Computed values

Crystal, Space group, Functional, Remark, Result
WSTe, P-3m1, DFT-LDA, -, cell volume (6 atoms) 122.7 Å³
TiFe, Pm-3m, GGA-PBEsol, -, cell volume (Z = 1) 24.91 Å³
ZrSi5C6, P31m, GFN1-xTB (tight binding), -, cell volume (Z = 1) 143.9 Å³; volume per atom 11.99 Å³
Mn4Fe8Co3Ni, I4mm, SevenNet-l3i5 (machine-learned potential), doubtful: it relaxed to a cell whose proportions differ from the given one's by over 8%, cell volume 356.7 Å³; number of atoms in the cell 32
RuIrCo3, Imm2, GGA-PBEsol, -, cell volume (10 atoms) 115.7 Å³; volume per atom 11.57 Å³
Ca3Ga2Sb4, C2/c, r2SCAN+rVV10, -, cell volume 1053 Å³; number of atoms in the cell 36
KLaZrSnO6, I4/mmm, GGA-PBE, -, cell volume (40 atoms) 562.9 Å³; volume per atom 14.07 Å³
SiSn, Pmma, GGA-PBE, -, cell volume 111.5 Å³; number of formula units Z 2; volume per atom 27.88 Å³
higher manganese silicide Mn15Si26, -, r2SCAN+D3, -, cell volume (164 atoms) 1881 Å³; volume per atom 11.47 Å³
Y12Co5Bi, Immm, r2SCAN meta-GGA, -, cell volume (36 atoms) 904.7 Å³
Cs2Au3Bi4, Fmmm, r2SCAN meta-GGA, -, cell volume (Z = 4) 1345 Å³
Ta5Nb3N6, C2/m, PET-OMat-S (machine-learned potential), -, cell volume 337.8 Å³; number of atoms in the cell 28; volume per atom 12.06 Å³
TaAg2In, F-43m, DFT-LDA, -, cell volume (16 atoms) 277.6 Å³; volume per atom 17.35 Å³
Ag6IrBr12, R-3, r2SCAN+rVV10, -, "cell volume (hexagonal axes, Z = 3) 1498 Å³"
Rb2NiH4, I4/mmm, PET-OMat-S (machine-learned potential), -, cell volume 281.9 Å³; number of formula units Z 2
WSSe, R3m, DFT-LDA, -, "cell volume (hexagonal axes, 9 atoms) 164.8 Å³"
NpRh2Al2, I4/mmm, GGA-PBE, -, cell volume (10 atoms) 179.2 Å³; volume per atom 17.92 Å³
C12H6Te6, C2/c, HSE06+D3(BJ), -, cell volume 1619 Å³; number of atoms in the cell 96
VO, Pmmn, r2SCANh, -, cell volume 39.28 Å³; number of formula units Z 2
K2Pt3Se4, Fmmm, vdW-DF-cx, -, cell volume 920.9 Å³; number of atoms in the cell 36
CaAu5, F-43m, r2SCAN meta-GGA, -, cell volume (24 atoms) 473.3 Å³
CuInSeS, Cc, PET-OMat-S (machine-learned potential), -, cell volume (16 atoms) 375.3 Å³
CdMg3S3Se, Pmm2, r2SCAN meta-GGA, -, cell volume 193.6 Å³; number of formula units Z 1
Pt2InSb, P-3m1, r2SCAN meta-GGA, -, cell volume (8 atoms) 163.8 Å³; volume per atom 20.48 Å³
Mg3Zn3Se5Te, P3m1, PET-OMAD-S (machine-learned potential), -, cell volume (Z = 1) 302.3 Å³
Rb5AuSb2, R-3m, MACE-MPA-0 (machine-learned potential), -, cell volume (hexagonal axes) 995.2 Å³; number of formula units Z 3; volume per atom 41.47 Å³
cinnabar HgTe, -, PET-OMAD-S (machine-learned potential), -, cell volume 179.2 Å³; number of formula units Z 3
Ta4As3P, C2, GGA-PBEsol, -, cell volume 266.7 Å³; number of formula units Z 2
delafossite CuGaO2, R-3m, PET-OMat-S (machine-learned potential), -, cell volume (hexagonal axes) 136.6 Å³; number of formula units Z 3
In2GaPAs2, Imm2, PET-OMAD-S (machine-learned potential), -, cell volume (Z = 2) 303.7 Å³; volume per atom 25.31 Å³
CaIn2TiO6, R3, r2SCAN meta-GGA, -, "cell volume (hexagonal axes, Z = 3) 373.4 Å³; volume per atom 12.45 Å³"
NiSeS, P2_13, r2SCAN meta-GGA, -, cell volume (Z = 4) 191.5 Å³; volume per atom 15.96 Å³